{"compound": "Cd2SnGeP4", "space_group": "I-4", "method": "r2SCAN+rVV10", "compression modulus [GPa]": 72}
{"compound": "Mg₂RhAl₃", "space_group": "R3̄m", "method": "DFT-r2SCAN", "compression modulus [GPa]": 101}
{"compound": "CsZr₄N₅", "space_group": "R3̄m", "method": "r2SCAN+rVV10", "compression modulus [GPa]": 170}
{"compound": "Ca₅Au₂N₄", "space_group": "P4/ncc", "method": "DFT-r2SCAN", "compression modulus [GPa]": 72}